* Ba-La compound Ba3La (P-6m2, hexagonal): r²SCAN mean atomic volume 57 Å3/atom
* GaIn3S3Te (Pm, monoclinic), neutral antisite sulfur on the tellurium sublattice, 32-site supercell: r²SCAN average outward displacement of the defect's nearest neighbors -0.090 Å, largest displacement of a host atom 0.284 Å
* Y2RhIrSi2 (yttrium rhodium iridium silicide) (Pmc21, orthorhombic): r²SCAN bare conduction-electron plasma energy E_p 2.68 eV, unscreened plasma energy (minimum over polarisation directions) 2.26 eV, energy of the lowest plasmon mode 17.00 eV, solar-weighted absorptance of an optically thick sample 52 %, fraction of daylight transmitted by a 10-nm-thick film 29 %, hyperbolic spectral bandwidth Δ(ħω) 0.00 eV
* Rb2HgI4 (rubidium mercury iodide) (P21/m, monoclinic): r²SCAN+rVV10 mean Bader effective charge Q_B of Rb 0.84 e, mean Bader effective charge Q_B of Hg 0.41 e, mean Bader effective charge Q_B of I -0.52 e
* C2/m Lu2Si2O7(010) on P42/mnm MgF2(110): r²SCAN+rVV10 with HSE06 band edges valence-band offset (film minus the substrate) 3.87 eV, conduction-band offset (film minus the substrate) 0.97 eV
* AsCa3Cl3 (Pm-3m, cubic), lithium-for-calcium substitution, in the growth regime where the defect forms most readily: r²SCAN+rVV10 with HSE06 band edges (remark: further charges may be stable) defect formation enthalpy with the Fermi energy at midgap 0.55 eV
* Hf-Pt-Pd-Cu compound HfPtPdCu (I-4m2, tetragonal): PBEsol mean atomic volume 15 Å3/atom
* TmMg(110)/MoP(10-11) stack: r²SCAN+rVV10 interfacial work of separation 3.48 J/m2, minimum atom–atom distance between film and substrate 2.53 Å, contact potential -0.54 eV
* RhC2O5 (P1): r²SCAN+rVV10 heat of formation -1.1 eV atom⁻¹
* Sc-Co-Ir compound Sc2Co3Ir (R-3m, rhombohedral): r²SCAN + SOC local orbital moment on Co for spin quantisation along the c axis 0.098 μ_B, Co orbital magnetic moment (spin quantization axis along a) 0.086 μ_B
* CsLi2Br3 (P-4m2): HSE06 (remark: doubtful) direction-averaged hole mass m_h (harmonic mean) 1.732 mₑ
* N8O6P6Sr3 (P-3, trigonal), carbon-for-oxygen substitution: r²SCAN with HSE06 band edges transition level ε(2-/-) measured from the VBM 3.59 eV, transition level ε(2-/-) measured down from the CBM 2.42 eV
* C15 Bi2Cs: r²SCAN+rVV10 rigidity modulus 13 GPa, elastic modulus (E) 33 GPa
* FrKHfO3 (francium potassium hafnium oxide) (Cmcm, orthorhombic): r²SCAN c-axis hole mass m_h,c 0.84 mₑ, hole eff. mass (b direction) 11 mₑ, hole effective mass along a 12 mₑ
* TiNb2TaC4 (titanium niobium tantalum carbide) (Pmmm, orthorhombic): r²SCAN density of electronic states g(E) within roughly 0.2 eV on either side of the Fermi level 0.336 states/eV per atom
* Ti-Zn compound TiZn6 (R-3m, rhombohedral), (0001) facet, t_film = 6.9 Å: PBEsol density of electronic states g(E) within roughly 0.2 eV on either side of the Fermi level 0.596 states/eV per atom
* MgGaAlS4 (magnesium gallium aluminum sulfide) (Imma, orthorhombic): r²SCAN abs(C_Q) for Ga 8.88 MHz, position of the highest-frequency peak in the gallium NQR spectrum 5.13 MHz, EFG tensor eigenvalue V_zz for Al -0.92 ×10²¹ V/m², aluminum electric field gradient (EFG) asymmetry parameter 0.25, abs(C_Q) for Al 3.27 MHz, position of the highest-frequency peak in the aluminum NQR spectrum 0.969 MHz
* BaYAuS3 (barium yttrium gold sulfide) (Cmcm, orthorhombic): r²SCAN EFG tensor eigenvalue V_zz for Ba -2.83 ×10²¹ V/m², abs(C_Q) for Ba 16.2 MHz, position of the highest-frequency peak in the barium NQR spectrum 8.13 MHz, EFG tensor eigenvalue V_zz for Y 3.07 ×10²¹ V/m², yttrium electric field gradient (EFG) asymmetry parameter 0.14
* amorphous Ge32Se29Te28Sn11: r²SCAN+rVV10 (remark: a learned potential made the glass; this method failed its lab check; its conductivities tend to be low) Allen-Feldman thermal conductivity at 600 K 0.162 W m-1 K-1
* BeS2SeTeZn3 (Pmm2, orthorhombic): DD-RSH-CAM computed band gap 2.4 eV
* Zr2Ni2AlBi (I-42d): HSE06 + SOC S (undoped, 600 K) -350 μV K⁻¹, S (undoped, 900 K) -278 μV K⁻¹
* diamond cubic silicon (Fd-3m, cubic), chlorine interstitial: DD-RSH-CAM transition level ε(0/+) measured from the VBM 1.06 eV, transition level ε(0/+) measured down from the CBM 0.03 eV
* AcKO8Te2 (C2/m, monoclinic): r²SCAN EFG tensor eigenvalue V_zz for K 1.98 ×10²¹ V/m², potassium electric field gradient (EFG) asymmetry parameter 0.73, abs(C_Q) for K 2.88 MHz, position of the highest-frequency peak in the potassium NQR spectrum 1.57 MHz, EFG tensor eigenvalue V_zz for Ac 17.5 ×10²¹ V/m², actinium electric field gradient (EFG) asymmetry parameter 0.27
* InPd6Te (indium palladium telluride) (P4/mmm, tetragonal): PBEsol density of electronic states g(E) within roughly 0.2 eV on either side of the Fermi level 0.520 states/eV per atom, VRH shear modulus G 50.92 GPa, VRH-averaged elastic modulus E 138.8 GPa, elastic stiffness c11 220.3 GPa, elastic stiffness c12 141.9 GPa, elastic stiffness c13 144.9 GPa
* Cu2MgSnTe4 (copper magnesium tin telluride) (I-42m, tetragonal), pair: Cu Mg: a learned potential energy cost of the most favorable two-atom site exchange from a machine learning interatomic potential, in cells relaxed by that potential and not by DFT 0.25 eV, ΔE of the lowest-energy other atomic arrangement vs. the reference crystal by machine-learning force field (minimal cells, or any cell if clearly more stable than the reference, MLFF-relaxed and not DFT-relaxed) 5 meV/atom
* Nd3Pt7Sb4 (neodymium platinum antimonide) (C2/m, monoclinic): r²SCAN (remark: 4f levels left out) computed SOC-corrected band gap 0.00 eV
* Ni-Pd-Au-Zn compound NiPdAuZn (Pmmm, orthorhombic): r²SCAN magnetization M 0.1 Bohr magnetons per atom
* Y-Ir-Ag-In compound Y3IrAg2In3 (P-62m, hexagonal): r²SCAN (remark: metallic, and in good metals electrons carry most of the heat) ratio of bulk modulus to shear modulus 2.51, v_l 3.98 km/s, transverse acoustic velocity 2.03 km/s, mean acoustic wave velocity 2.28 km/s, Debye temperature (Θ_D) 240 K, amorphous limit of the lattice thermal conductivity 0.56 W m-1 K-1
* Mg9V10O24 (magnesium vanadium oxide) (P-1, triclinic): r²SCAN+U dE_g/dP -5.4 meV/GPa, computed volume deformation potential of the band gap a_V 0.92 eV, computed dE_g^dir/d ln V 0.93 eV, d ln μ/d ln V of the magnetic moment μ 0.25, B 170 GPa
* kesterite Ag2SnTe4Zn, fluorine-for-tellurium substitution: r²SCAN+rVV10 with HSE06 band edges ZPL (h⁺ capture at q = 0) 0.65 eV, E_rel (h⁺ capture at q = 0) 0.24 eV, average phonon energy ⟨ħω⟩ for hole trapping at a defect of charge 0 11 meV, S (Huang–Rhys, lower bound) for h⁺ capture at q = 0 20.9, classical barrier for nonradiative hole capture in charge state 0 0.18 eV, luminescence band maximum for radiative capture of a hole by the defect with charge 0 0.41 eV
* Li6La5Se8 (R-3m): r²SCAN+rVV10 computed band gap 0.0 eV
* K2Ca3Br8 (C2/m): r²SCAN+rVV10 distance between the nearest calcium and bromine atoms 2.85 Å, distance between the nearest potassium and bromine atoms 3.22 Å